Computed values

gadolinium platinum silicide GdPtSi in I4_1md by DFT (r2SCAN) => density ρ 10.32 g/cm3, atomization energy per atom 6.02 eV atom⁻¹, density of states at the Fermi level 0.54 per eV per atom
rubidium iodide (RbI) in I4/mcm by DFT (PBE) => density ρ 2.42 g/cm3, ΔE vs. competing phases 49 meV/atom, atomization energy per atom 2.51 eV atom⁻¹ [expt.: RbI (NaCl structure, Fm-3m): cohesive energy 2.71 eV per atom; RbI (cubic, Fm-3m): density 3.55 g/cm³ (298 K)]
aluminum metaborate (AlB3O6) in P-1 by DFT (r2SCAN) => density ρ 2.72 g/cm3, ΔE vs. competing phases 49 meV/atom, atomization energy per atom 6.63 eV atom⁻¹
HfSiS in P4/nmm by DFT (r2SCAN) => density ρ 7.94 g/cm3, ΔE vs. competing phases -74 meV/atom, atomization energy per atom 5.92 eV atom⁻¹, density of states at the Fermi level 0.12 per eV per atom
SrAc2S2F4 in I4/mmm by r²SCAN+rVV10 => density ρ 6.55 g/cm3, ΔE vs. competing phases 7 meV/atom, atomization energy per atom 5.94 eV atom⁻¹
zirconium niobium telluride ZrNb2Te6 in P-31m by r²SCAN+D4 => density ρ 6.72 g/cm3, ΔE vs. competing phases 47 meV/atom, density of states at the Fermi level 0.54 per eV per atom
barium calcium bismuth iodide Ba3CaBiI5 in Cmmm by vdW-DF-cx => density ρ 4.47 g/cm3, ΔE vs. competing phases 102 meV/atom
K2CuXeO6 in C2/m by DFT (r2SCAN) => density ρ 3.23 g/cm3, ΔE vs. competing phases 395 meV/atom, atomization energy per atom 2.63 eV atom⁻¹
intermetallic Y6OsInSn in Immm by DFT (r2SCAN) => density ρ 6.21 g/cm3, atomization energy per atom 4.77 eV atom⁻¹, density of states at the Fermi level 0.55 per eV per atom
Li3BeH5 in I4/mcm by DFT (r2SCAN) => density ρ 0.83 g/cm3, ΔE vs. competing phases 57 meV/atom, atomization energy per atom 2.57 eV atom⁻¹
Ba2N in R-3m by r²SCAN+rVV10 => density ρ 4.61 g/cm3, atomization energy per atom 3.72 eV atom⁻¹, density of states at the Fermi level 0.62 per eV per atom
strontium technetium arsenide SrTc2As2 in I4/mmm by DFT (r2SCAN) => density ρ 6.98 g/cm3, atomization energy per atom 4.59 eV atom⁻¹, density of states at the Fermi level 0.56 per eV per atom
CuZr6N3 in P-31m by rev-vdW-DF2 => density ρ 6.74 g/cm3, ΔE vs. competing phases 204 meV/atom, density of states at the Fermi level 0.55 per eV per atom
C4H8N2S2 in C2/c by r²SCAN+D4 => density ρ 1.63 g/cm3, ΔE vs. competing phases 287 meV/atom
praseodymium ruthenium silicide PrRuSi2 in P2_1/m by DFT (r2SCAN) => density ρ 6.62 g/cm3, ΔE vs. competing phases -34 meV/atom, density of states at the Fermi level 0.40 per eV per atom
scandium tungsten oxide Sc6WO12 in R-3 by DFT (r2SCAN) => density ρ 4.98 g/cm3, ΔE vs. competing phases -10 meV/atom, atomization energy per atom 7.05 eV atom⁻¹
titanium beryllium silicide TiBeSi in P6_3/mmc by DFT (r2SCAN) => density ρ 3.74 g/cm3, ΔE vs. competing phases 36 meV/atom, atomization energy per atom 4.94 eV atom⁻¹, density of states at the Fermi level 0.24 per eV per atom
LiNiH2 in P4/mmm by DFT (r2SCAN) => density ρ 3.95 g/cm3, atomization energy per atom 2.97 eV atom⁻¹, density of states at the Fermi level 0.17 per eV per atom
potassium nickel molybdenum oxide K2NiMo2O8 in Cmce by r²SCAN+U => density ρ 3.46 g/cm3, ΔE vs. competing phases 4 meV/atom
titanium lead carbide Ti2Pb2C in P6_3/mmc by DFT (r2SCAN) => density ρ 9.18 g/cm3, atomization energy per atom 4.96 eV atom⁻¹, density of states at the Fermi level 0.731 per eV per atom
YCoB4 in Imma by DFT (r2SCAN) => density ρ 5.56 g/cm3, ΔE vs. competing phases 89 meV/atom, atomization energy per atom 6.11 eV atom⁻¹, density of states at the Fermi level 0.27 per eV per atom
intermetallic Sc2OsPt3Zn2 in R3m by DFT (r2SCAN) => density ρ 13.37 g/cm3, atomization energy per atom 5.27 eV atom⁻¹, density of states at the Fermi level 0.28 per eV per atom
ThSiTe in P4/nmm by DFT (r2SCAN) => density ρ 7.92 g/cm3, ΔE vs. competing phases 64 meV/atom, atomization energy per atom 5.27 eV atom⁻¹, density of states at the Fermi level 0.19 per eV per atom [expt.: density 7.97 g/cm³ (tetragonal, powder, directly measured)]
calcium beryllium carbide CaBeC in Pnma by DFT (r2SCAN) => density ρ 2.45 g/cm3, atomization energy per atom 4.67 eV atom⁻¹
(H3O)HPCl3 in P1 by r²SCAN+D4 => density ρ 1.65 g/cm3, ΔE vs. competing phases 68 meV/atom
Ca2AgPCl2 in P63/mmc by r²SCAN+rVV10 => density ρ 3.27 g/cm3, ΔE vs. competing phases 73 meV/atom, atomization energy per atom 4.07 eV atom⁻¹
Na4TaO4Cl in C2/c by DFT (PBE) => density ρ 3.89 g/cm3, ΔE vs. competing phases -10 meV/atom, atomization energy per atom 4.78 eV atom⁻¹
Ta3Co8Be3 in Fm-3m, no spin by DFT (r2SCAN) => density ρ 11.11 g/cm3, atomization energy per atom 5.33 eV atom⁻¹, density of states at the Fermi level 0.95 per eV per atom
Sr7Co2O10 in Imm2 by DFT (r2SCAN) => density ρ 5.29 g/cm3, ΔE vs. competing phases 31 meV/atom, atomization energy per atom 5.20 eV atom⁻¹, density of states at the Fermi level 0.17 per eV per atom
cesium hafnium telluride Cs2HfTe3 in C2/m by r²SCAN+rVV10 => density ρ 4.81 g/cm3, ΔE vs. competing phases 62 meV/atom, atomization energy per atom 3.79 eV atom⁻¹
Ti2AlB6 in R-3m by DFT (PBE) => density ρ 4.06 g/cm3, atomization energy per atom 6.42 eV atom⁻¹, density of states at the Fermi level 0.20 per eV per atom
strontium manganese osmium oxide Sr2MnOsO6 in C2/c by DFT (r2SCAN) => density ρ 7.09 g/cm3, ΔE vs. competing phases -7 meV/atom, atomization energy per atom 5.52 eV atom⁻¹